DFT results

Li3N in No. 166 by r2SCAN → volume of the conventional unit cell (hexagonal axes) 321.1 Å³, number of atoms in the cell 36
TlSmTe2 in No. 166 by r2SCAN+rVV10 → volume of the conventional unit cell (hexagonal axes) 420.7 Å³, number of formula units Z 3
CuGaO3 in No. 14 by r2SCAN → volume of the conventional unit cell 761.6 Å³, number of formula units Z 16
Ba2SrUO6 in No. 14 by r2SCAN → volume of the conventional unit cell (Z = 2) 348.6 Å³
OsPt5 in No. 65 by HSE06 → volume of the conventional unit cell (Z = 2) 178.7 Å³
Mn3Fe2VO8 in No. 160 by r2SCAN+U → volume of the conventional unit cell (hexagonal axes) 471.7 Å³, number of formula units Z 3, volume per atom 11.23 Å³
BaTh2Se5 in No. 26 by r2SCAN+rVV10 → volume of the conventional unit cell (16 atoms) 459.4 Å³
EuAgF4 in No. 141 by r2SCAN → volume of the conventional unit cell (24 atoms) 352.6 Å³
Cu2FeI4 in I-42m by r2SCAN+U+rVV10 → volume of the conventional unit cell 430.9 Å³, number of formula units Z 2
SrCaPd2O6 in Amm2 by LDA → volume of the conventional unit cell (20 atoms) 224.8 Å³
W5TiAl2 in No. 115 by PBEsol → volume of the conventional unit cell 121.7 Å³, number of formula units Z 1
CuAlTe2 in No. 38 by LDA → volume of the conventional unit cell (8 atoms) 193.7 Å³
InSe in I41/a by r2SCAN+rVV10 → volume of the conventional unit cell (Z = 16) 1037 Å³
Si5C3Ge2 in No. 5 by PET-OMAD-S (machine-learned potential) → volume of the conventional unit cell 275.4 Å³, number of formula units Z 2
Cu3ZnSn2O6 in P4mm by rev-vdW-DF2 → volume of the conventional unit cell (12 atoms) 175.1 Å³
Pt2Ni3Pb4 in P3m1 by r2SCAN+SOC → volume of the conventional unit cell (Z = 1) 170.1 Å³, volume per atom 18.90 Å³